crystal, space group, case, method, result
Ti3TaN, Pm-3m, -, r2SCAN meta-GGA, G 96.3 GPa; Young's modulus E 247 GPa; ν 0.28; ρ_calc 7.79 g/cm³; bulk modulus B 188 GPa; universal anisotropic index 0.35
CoAl2Si2, C2/m, -, PET-OMat-S (machine-learned potential), E_f -0.3 eV per atom
Ta2VCr3, R-3m, -, r2SCAN meta-GGA, plasma frequency ω_p 4.49 eV; Fermi velocity v_F (rms) 4.41 ×10⁵ m/s; λ × ρ_0 11.1 ×10⁻¹⁶ Ω m²; lowest Drude plasma frequency 4.36 eV; maximum plasma frequency 4.56 eV; product of bulk resistivity and mean free path (ρ_0λ) along the optimal axis 11.0 ×10⁻¹⁶ Ω m²
1L MoS2 on an Al(100) electrode, -, -, r²SCAN+rVV10, ideal work of separation (unrelaxed) 0.480 J/m2; equilibrium interlayer distance d_eq 2.72 Å; contact work function 4.40 eV; VL shift on addition of the two-dimensional layer 0.319 eV
La3PtAu2, Immm, -, r2SCAN meta-GGA, unscreened plasma energy of the conduction electrons 3.83 eV; smallest principal value of unscreened ħω_p 3.67 eV; negative of the ratio of the real to the imaginary part of the permittivity at 633 nm 1.8; α_s (opaque sample) 33 %; daylight transmittance of a 10 nm film 49 %
Pd4AuTe, Cmmm, -, r2SCAN meta-GGA, interband imaginary permittivity ε″ at 3 eV 8.7; interband imaginary permittivity ε″ at 5 eV 6.7
Hf3Cu2Zn3, P-62m, "Fe incorporated on the Cu sublattice (Fe(Cu)), 1-in-6 replacement", r²SCAN+rVV10, density of states N(E) averaged over approximately E_F ± 0.4 eV 0.664 states/eV per atom
Mg3NF3, Pm-3m, -, r2SCAN meta-GGA, elastic stiffness C11 236 GPa; elastic stiffness C12 61.3 GPa; elastic stiffness C44 95.9 GPa